Calculated properties

formula  space group  case  functional  result
β-Li3TaO4  C2/c  -  r²SCAN  C11 145 GPa; C12 72.9 GPa; C13 79.9 GPa; C22 146 GPa; C23 78.0 GPa; C33 169 GPa
Cd2SeS  P3m1  at 300 K  r2SCAN+rVV10  50% quantile of the κL-weighted phonon frequency distribution for a 100 nm grain size 41 cm^-1; 90% quantile of the κL-weighted phonon frequency distribution for a 100 nm grain size 103 cm^-1
MnGaSbO5  Pbam  (201) surface  r2SCAN+U  surface energy γ 0.58 J/m^2
double perovskite UMnSr₂O₆  -  absolute temperature 300 K  r2SCAN+U  phonon frequency at which cumulative κ_lat reaches 50% of the total 52 cm^-1; phonon frequency at which cumulative κ_lat reaches 90% of the total 367 cm^-1